r2SCAN+rVV10, harmonic run on Ti6PNS13 (R3, #146) finished: lowest zone-centre optical mode frequency calculated with r2SCAN (negative if imaginary) = 87 1/cm, r2SCAN wavenumber of the highest optical mode at Γ excluding the non-analytical term = 600 1/cm, min. cell-doubling phonon freq. (r2SCAN, imaginary as negative) = -23 1/cm, frequency of the most unstable phonon mode from r2SCAN (negative, or 0 if all modes are stable) = -23 1/cm, highest phonon frequency calculated with r2SCAN = 620 1/cm